Computed values

## AgIr<sub>3</sub>La<sub>2</sub>Ge<sub>4</sub> (P-4m2, No. 115)
r2SCAN results
n(La 5d) per atom summed over filled states: 2.1
centre of gravity of the occupied La 5d states with respect to the Fermi energy: -2.70 eV
n(La 4f) per atom summed over filled states: 0.2
centre of gravity of the occupied La 4f states with respect to the Fermi energy: -1.91 eV
n(Ir 5d) per atom summed over filled states: 8.1
centre of gravity of the occupied Ir 5d states with respect to the Fermi energy: -2.74 eV

## Nb<sub>3</sub>ScBa<sub>4</sub>O<sub>12</sub> (Im-3m, No. 229)
r2SCAN results
n(Ba 5p) per atom summed over filled states: 5.9
centre of gravity of the occupied Ba 5p states with respect to the Fermi energy: -13.74 eV
n(Sc 3d) per atom summed over filled states: 1.3
centre of gravity of the occupied Sc 3d states with respect to the Fermi energy: -5.24 eV
n(Nb 4d) per atom summed over filled states: 2.8
centre of gravity of the occupied Nb 4d states with respect to the Fermi energy: -5.69 eV

## Rh<sub>6</sub>Zr<sub>5</sub>Mg (Immm, No. 71)
r2SCAN results
n(Zr 4d) per atom summed over filled states: 2.9
centre of gravity of the occupied Zr 4d states with respect to the Fermi energy: -3.14 eV
n(Rh 4d) per atom summed over filled states: 8.4
centre of gravity of the occupied Rh 4d states with respect to the Fermi energy: -3.18 eV

## C<sub>30</sub>H<sub>39</sub>N<sub>3</sub>O<sub>7</sub> (P1, No. 1)
r2SCAN+rVV10 results
n(N 2p) per atom summed over filled states: 3.6
mean energy of the filled nitrogen 2p states measured from the valence band edge: -4.83 eV

## Mn<sub>2</sub>Bi<sub>3</sub>O<sub>7</sub> (Cm, No. 8)
r2SCAN+U results
n(O 2p) per atom summed over filled states: 5.0
mean energy of the filled oxygen 2p states measured from the valence band edge: -3.75 eV

## PdFe<sub>2</sub>TlBr<sub>8</sub> (Cm, No. 8)
r2SCAN+U+rVV10 results
n(Tl 6s) per atom summed over filled states: 2.0
mean energy of the filled thallium 6s states measured from the valence band edge: -3.95 eV
n(Tl 6p) per atom summed over filled states: 0.8
n(Fe 3d) per atom summed over filled states: 6.1
mean energy of the filled iron 3d states measured from the valence band edge: -4.94 eV
n(Pd 4d) per atom summed over filled states: 8.8

## VNb<sub>2</sub>Ti<sub>2</sub>B<sub>6</sub> (Cmmm, No. 65)
r2SCAN results
n(B 2p) per atom summed over filled states: 2.6
centre of gravity of the occupied B 2p states with respect to the Fermi energy: -4.40 eV

## Bi6SeO12 (R-3)
r2SCAN results
n(O 2p) per atom summed over filled states: 5.0
mean energy of the filled oxygen 2p states measured from the valence band edge: -2.47 eV